At the r2SCAN level, Mn₂NiPd₈ in C2/m shows a magnetic moment of 0.17 μ_B/atom.
According to r2SCAN+U+rVV10, CuCrF₇ in C2/m has a magnetic moment of 0.00 μ_B/atom.
At the r2SCAN level, HfZrFeCo in F4̄3m shows a magnetic moment of 0.31 μ_B/atom.
At the r2SCAN level, Nb₃VSe₆ in P6₃22 shows a magnetic moment of 0.20 μ_B/atom.
According to PBEsol, Ba₂Co₃IrAs₄ in C222 (remark: doubtful: it relaxed to a cell whose proportions differ from the given one's by over 8%) has a magnetic moment of 0.08 μ_B/atom.
At the r2SCAN level, LiAl₄ in Cmmm shows a magnetic moment of 0.00 μ_B/atom.
According to r2SCAN+U, SrGaUO₅ in C2/c has a magnetic moment of 0.00 μ_B/atom.
At the r2SCAN level, Sc₄CoNi₂ in R3̄m shows a magnetic moment of 0.00 μ_B/atom.
According to r2SCAN, Sr6HoSc(BO3)6 in R-3 (remark: 4f moments left out) has a magnetic moment of 0.00 μ_B/atom.
At the r2SCAN+rVV10 level, CeScI₆ in P3̄1m shows a magnetic moment of 0.12 μ_B/atom.
According to r2SCAN+rVV10, germanium disulfide in C2/c has a magnetic moment of 0.00 μ_B/atom.
According to r2SCAN, Sc₅Co₂As in I4/mcm has a magnetic moment of 0.00 μ_B/atom.
At the r2SCAN+U level, Cs2TlUCl6 in Pmmn shows a magnetic moment of 0.30 μ_B/atom.
At the r2SCAN level, CeMnSe₃ in P2₁/m shows a magnetic moment of 1.00 μ_B/atom.
At the PBEsol level, ZrWCoSi₂ in I4̄m2 (+3% biaxial strain in the (001) plane) shows a magnetic moment of 0.16 μ_B/atom.
At the r2SCAN+rVV10 level, AuIn3As2Te2 in P-4m2 shows a magnetic moment of 0.00 μ_B/atom.
According to r2SCAN, CoInSn in Pnma has a magnetic moment of 0.00 μ_B/atom.
According to r2SCAN, Sr₆(O₂)₇ in P1̄ (remark: the magnetic order is undecided) has a magnetic moment of 0.00 μ_B/atom.
According to r2SCAN, fluorite-type iron disilicide has a magnetic moment of 0.00 μ_B/atom.
According to HSE06, InGaTeSe in P-6m2 has a magnetic moment of 0.00 μ_B/atom.
According to r2SCAN, a (100)-oriented surface of RhPd₃ in I4/mmm (3.9 Å film) has a magnetic moment of 0.69 μ_B/atom.
At the PBEsol level, VPd2Pt in P4/mmm (-2.4% biaxial strain in the (100) plane, other dimensions held) shows a magnetic moment of 0.29 μ_B/atom.
According to PBEsol, the (110) surface of Ni4Cu5 in I4/mmm (10.5 Å film) has a magnetic moment of 0.12 μ_B/atom.
At the AM05 level, CoCu in Amm2 shows a magnetic moment of 0.78 μ_B/atom.
According to rev-vdW-DF2, In₂Ta₄MoSe₁₀ in P3̄m1 has a magnetic moment of 0.00 μ_B/atom.
According to r2SCAN+rVV10, CaCeBi in I4/mmm has a magnetic moment of 0.60 μ_B/atom.
According to r2SCAN+U, o-thulium manganite (remark: 4f moments left out) has a magnetic moment of 0.80 μ_B/atom.
At the r2SCAN level, CuNi₂Co₃S₈ in R3m shows a magnetic moment of 0.00 μ_B/atom.
According to r2SCAN, Ba3Ru2TaO9 in P63/mmc has a magnetic moment of 0.07 μ_B/atom.
At the PBEsol+SOC level, CsRbIrCl₄Br₂ in I4̄m2 (remark: doubtful) shows a magnetic moment of 0.02 μ_B/atom.
According to rVV10, GdIn₃ in Pm3̄m (remark: in its own antiferromagnetic order) has a magnetic moment of 0.00 μ_B/atom.
At the r2SCAN level, Hf₂Zr₃N₄ in P3̄m1 shows a magnetic moment of 0.00 μ_B/atom.